Formula & Space group & Functional & Volume of the unit cell [Å³] & Number of formula units Z \\
\hline
monoclinic triiron tetraselenide & C2/m & MACE-MPA-0 (machine-learned potential) & 229.1 & 2 \\